DFT results

NbVO₄ (space group Cmmm) was studied in DFT-PBE (remark: other calculations of this phase find no net moment), where its total spin moment equals 1.89 μB per formula unit.